Crystal, Symmetry, Case, Method, Remark, Result, experiment
trigonal Sc2Rh12Si7, P-3, -, r2SCAN meta-GGA, -, orbital-resolved DOS at E_F for Sc 3d (eV⁻¹ per Sc atom) 0.34; orbital-resolved DOS at E_F for Rh 4d (eV⁻¹ per Rh atom) 0.29; orbital-resolved DOS at E_F for Si 3p (eV⁻¹ per Si atom) 0.18, -
rhombohedral CsZr4N5, R-3m, -, r2SCAN+rVV10, -, E_form -1.7 eV per atom, -
triclinic C10H12Cl2CuN4O2, P-1, -, r2SCAN+rVV10, -, G 7.3 GPa; Young's modulus of elasticity 18.8 GPa; Poisson's ratio 0.30; crystallographic density D_x 1.93 g/cm³; bulk modulus of elasticity 14.9 GPa; Ranganathan–Ostoja-Starzewski anisotropy index 2.8, -
KBiP2S7, P21/c, -, HSE06 hybrid DFT, -, "calculated smallest direct band-gap energy E_g,dir 3.27 eV; calculated E_gap with SO coupling 2.51 eV; calculated minimum direct band gap with spin-orbit coupling 2.55 eV", -
SiCl4, I-43m, at 2 GPa, G0W0+BSE, -, binding energy of the first direct exciton 2.220 eV; first bright exciton energy E_X 8.091 eV; index of refraction at 589 nm (excitons included) 1.657, -
monoclinic Tl2CuHgI6, C2/m, -, r2SCAN+rVV10 shifted to the HSE06 gap, -, principal refractive index at 589 nm (32° from b) 1.96; refractive index at 589 nm at 33° to the c axis 2.15; refractive index at 589 nm nearly normal to the bc plane 2.68, -
orthorhombic Ba5Sn2Te2, Cmce, -, r2SCAN meta-GGA, -, electronic band gap at the r2SCAN level without SOC 0.61 eV, -
ZrSe2 on ZrS2, -, -, r2SCAN+rVV10 with HSE06 band edges, this method failed a lab check: barrier for holes, valence band discontinuity ΔE_v (positive if higher in ZrS2) -0.988 eV, -
amorphous silicon potassium sodium oxide (Si0.67K0.17Na0.16O1.505), -, -, r2SCAN meta-GGA, a learned potential made the glass, low-frequency dielectric constant 5.73, -
tetragonal ordered Mg0.4Cd0.2Zn0.4S, I-4m2, "(001) biaxial strain, ε = +1.5%", HSE06 hybrid DFT, -, calculated E_g (direct) 3.338 eV, -
rhombohedral InSbTe3, R3m, valence-band holes, HSE06+SOC, -, "max. power factor/τ (Seebeck magnitude ≥ 100 μV/K, T = 300 K) 3.5 ×10¹⁰ W/(m K² s); max. power factor/τ (Seebeck magnitude ≥ 100 μV/K, T = 600 K) 23 ×10¹⁰ W/(m K² s)", -
orthorhombic Ba4As2O, Cmce, -, r2SCAN+rVV10, -, m_e* along a 0.26 m_0; electron effective mass along c 0.27 m_0; effective mass of electrons along the crystallographic b axis 1.2 m_0, -
orthorhombic MnCo6Ga6, Immm, -, PET-OMat-S (machine-learned potential), -, E_form -0.2 eV per atom, -
orthorhombic Ba5(BO3)3(CN), C2221, -, r2SCAN meta-GGA, -, distance between the nearest carbon and nitrogen atoms 1.17 Å; distance between the nearest boron and oxygen atoms 1.38 Å; distance between the nearest barium and oxygen atoms 2.56 Å, -
monoclinic C9H4Br3N, P21/c, -, r2SCAN+rVV10, -, atomic volume 14 Å³ per atom, -
monoclinic Sr7Bi2S10, C2, spin polarisation off, r2SCAN+rVV10, -, E_form -1.9 eV per atom, -
w-AlN, -, S_N–V_Al complex, HSE06 hybrid DFT, S_N–v_Al can rearrange into a lower defect; shallow levels aren't counted, highest stable q 1 e; lowest stable net charge -2 e, -
cubic TaNi3, Pm-3m, constrained to the TaRh3 lattice, DFT (PBEsol), -, net magnetization 0.2 μ_B/atom, -
ZrCuIn, P63mc, -, WC, -, E_form -0.2 eV per atom, -
orthorhombic MoO3, -, -, r2SCAN+U, -, crystallographic density D_x 4.90 g/cm³; ΔE vs. competing phases 61 meV per atom, density 4.7 g/cm³ (given as relative density)
monoclinic Ba2AcPaAs4, P2/m, -, r2SCAN+SOC, -, spin splitting ΔE_VB 0.00 meV; spin-splitting coefficient α_VB 0.00 eV Å; spin splitting of the conduction band 0.00 meV; conduction-band spin-splitting constant α 0.00 eV Å, -
trigonal SrMg2S3, P-3m1, "point defect Li_Sr, at the allowed chemical potentials that minimize its formation energy", r2SCAN with HSE06 band edges, -, formation energy (E_F = E_g/2) -0.72 eV, -
tetragonal Y3MgPt12, P4/mmm, -, r2SCAN meta-GGA, -, R at λ = 450 nm 67 %; R at λ = 550 nm 58 %; R at λ = 633 nm 50 %; R at λ = 650 nm 49 %, -
LaFClI, R3m, -, HSE06+D3, -, atomic volume 28 Å³ per atom, -